r2SCAN meta-GGA predicts that F7 K3 Zn2 [No. 139] has a nearest-neighbour bond length d(Zn–F) of 2.01 angstrom and a nearest-neighbour bond length d(K–F) of 2.61 angstrom.
r2SCAN meta-GGA predicts that Ag3 Pd1 Zn4 [No. 53] has a CIELAB lightness L* of 85, a colour parameter a* of 5, a CIE 1976 b* coordinate of 5 and a chroma C* of 7.